1. Na$_2$TlSbBr$_6$ (No. 146): r²SCAN+rVV10 ⟨V$_{Bader}$⟩(Na) 9.6 Å³, ⟨V$_{Bader}$⟩(Tl) 32.8 Å³, ⟨V$_{Bader}$⟩(Sb) 21.0 Å³, ⟨V$_{Bader}$⟩(Br) 41.1 Å³
2. yttrium rhodium silicide (Y$_2$RhSi) (No. 38): DFT (r2SCAN) DOS at the Fermi level 0.59 per eV per atom